Calculated properties

We ran r2SCAN on NiPdGe [P4/nmm] and found that its zero point swelling is 0.45 % of volume, its volume at 300 K is 13.66 Å³/atom, its density at 300 K is 9.63 g/cm³, its static bulk modulus is 175 GPa, its bulk modulus at 0 K is 171 GPa and its bulk modulus at 300 K is 165 GPa. As measured, NiPdGe (P4/nmm) has a density of 9.74 g/cm³ (PbFCl type, X-ray density, X-ray diffraction).
We ran r2SCAN+rVV10 on a (221)-oriented surface of Br₄Sb [P-43m, no. 215] and found that its surface energy is 0.1 J/m².
We ran r2SCAN+rVV10 with HSE06 band edges on Li(Cd) in Ag₂CdS₃SeSn [Cm, no. 8] (in the growth that favours it most) and found that its formation energy with Fermi level at valence band top (charge +1) is 1.48 eV, its formation energy with Fermi level at valence band top (charge 0) is 0.91 eV and its formation energy with Fermi level at valence band top (charge -1) is 0.98 eV.
When n-type carriers in HgInPSe [R3m, no. 160] is calculated with r2SCAN + spin-orbit coupling (remark: The undoped crystal's own electrons and holes change the coefficient by 10 μV/K or more up to 10¹⁸ per cm³ at 600 K and up to 10¹⁸ at 900 K, and the second set's often at heavier doping and lower temperature too. Those values hang on the gap, and on giving electrons and holes the same relaxation time. r2SCAN usually makes a gap too narrow. HSE06 gives these bands a gap of 0.55 eV), the highest power factor over relaxation time (with a coefficient of at least 100 microvolt per K, 600 K) is 2.0 ×10¹⁰ W/(m K² s) and the highest power factor over relaxation time (with a coefficient of at least 100 microvolt per K, 900 K) is 3.8 ×10¹⁰ W/(m K² s).
When BaO₆SSe [R3, no. 146] is calculated with r2SCAN+D3(BJ), the electron effective mass is 1.69 electron masses.
When Cd₃PbSeTe₃ [Pmm2, no. 25] (+1% biaxial strain in the (001) plane, other dimensions held) is calculated with HSE06 (remark: doubtful), the hole mass (harmonic mean over directions) is 0.871 m_e.
When ordered LaGa₀.₅Al₁.₅ [Fmmm, no. 69] is calculated with r2SCAN, the formation energy is -0.6 eV per atom.
We ran r2SCAN on As₂Mg₂NaRb [P4mm, no. 99] and found that its lowest optical phonon at the zone centre (negative if imaginary) is 74.93 cm⁻¹, its mean electronic relative permittivity is 6.293 and its long-wavelength refractive index (mean over directions) is 2.509.
We ran HSE06 on Vac(Se) in BaCu₂Se₂ [Pnma, no. 62] (site 4c at 0.34 0.25 0.46) and found that its transition level above valence band (+2/0) is 0.43 eV, its transition level below conduction band (+2/0) is 1.26 eV, its transition level above valence band (0/-1) is 1.45 eV and its transition level below conduction band (0/-1) is 0.23 eV.
When AuIn₄Pd₂ [C2/m, no. 12] is calculated with HISS (remark: doubtful: the k-mesh, or the interpolation on it, may be too coarse), the lowest optical phonon at the zone centre (negative if imaginary) is 62.19 cm⁻¹.
When IrMnSi₂Sr [I-4m2, no. 119] is calculated with r2SCAN, the sizes of spin moments (with spin-orbit coupling, Mn) is 3.05 μB and the net spin moment (with spin-orbit coupling) is 2.77 μB per formula unit.
When TiO2 [Pbcn] is calculated with HSE06, the theoretical least direct gap is 3.55 eV, the density is 4.30 g/cm³ and the energy above competing phases is 33 meV/atom. When TiO2 (anatase, I41/amd) is measured, the smallest direct gap is 3.5 eV. When TiO2 (rutile, P42/mnm) is measured, the density is 4.2 g/cm³ (293 K).
We ran r2SCAN+U on Au₂FeO₄Rh [R-3m, no. 166] and found that its formation energy is -0.9 eV per atom.
When Au₂In₃Sc₃ [P-62m, no. 189] is calculated with r2SCAN, the electrons per atom (filled shells, Sc 3d) is 1.9, the band centre from the Fermi level (filled shells, Sc 3d) is -2.19 eV, the electrons per atom (filled shells, Au 5d) is 9.5, the band centre from the Fermi level (filled shells, Au 5d) is -5.51 eV, the electrons per atom (filled shells, In 5s) is 1.2 and the band centre from the Fermi level (filled shells, In 5s) is -5.88 eV.
We ran r2SCAN on HgTlY [P-3m1, no. 164] and found that its colour CIELAB (L*) is 81, its colour CIELAB (a*) is 0.00, its colour CIELAB (b*) is 1 and its colour CIELAB (C*) is 1.
When O₃Ru [P6₃22, no. 182] is calculated with r2SCAN, the quadrupole coupling size (O) is 2.66 MHz and the highest NQR line (O) is 0.797 MHz.